DFT results

| Compound | Space group | Method | Result |
|---|---|---|---|
| VRh4Pt3 | I4/mmm | r2SCAN | density of states at the Fermi level 0.68 per eV per atom |
| Cu3Sn(021) [Pmmn]/Fe3Al(110) [Fm-3m] | - | r2SCAN+rVV10 | ideal work of separation 3.09 J/m²; shortest interatomic distance across the interface 2.38 Å; work function difference (Cu3Sn minus Fe3Al) -0.351 eV |